Calculated properties

Compound  Space group  Case  Method  Remark  Result  experiment
Cu2AgAuGa4O8  C2/m, #12  -  DFT-HSE06  -  ρ 7.565 g/cm^3; average nearest-neighbor distance 1.950 Å; unit-cell parameter a 10.34 Å; b 5.985 Å; c lattice constant 6.879 Å; β (conventional cell) 120.1 °  -
nickel beryllium silicide Ni3BeSi4  R-3m, #166  -  DFT-r2SCAN  -  ρ 5.21 g/cm^3; decomposition energy ΔE_d (compound minus competing phases) 6 meV per atom; cohesive energy per atom 4.98 eV atom⁻¹; density of states at the Fermi level 0.26 per eV per atom  -
amorphous Fe68P19B13  -  -  DFT-r2SCAN  a learned potential made the glass  mass density 6.880 g/cm^3; average atomic coordination 11.615; average nearest-neighbor bond length 2.476 Å; energy of formation from the elements -0.114 eV atom⁻¹  -
SrLaMgRuO6  Pc, #7  -  DFT-r2SCAN  -  ρ 6.07 g/cm^3; decomposition energy ΔE_d (compound minus competing phases) -21 meV per atom; cohesive energy per atom 5.77 eV atom⁻¹  -
A15 trimolybdenum silicide  Pm-3n, #223  -  DFT-r2SCAN  -  ρ 9.00 g/cm^3; decomposition energy ΔE_d (compound minus competing phases) -63 meV per atom; cohesive energy per atom 5.72 eV atom⁻¹; density of states at the Fermi level 0.44 per eV per atom  density 8.97 g/cm³ (A15, from lattice constants, X-ray)
ordered Ge0.25Si0.75  P-3m1, #164  -  r2SCAN+rVV10  -  ρ 3.15 g/cm^3; decomposition energy ΔE_d (compound minus competing phases) 8 meV per atom; cohesive energy per atom 4.62 eV atom⁻¹  -
Y8Zr24BN32  R3m  no spin  DFT-r2SCAN  -  ρ 6.80 g/cm^3; cohesive energy per atom 6.91 eV atom⁻¹; density of states at the Fermi level 0.233 per eV per atom  -
amorphous Al63Zr37 oxide  -  -  r2SCAN+rVV10  a learned potential made the glass  mass density 4.22 g/cm^3  -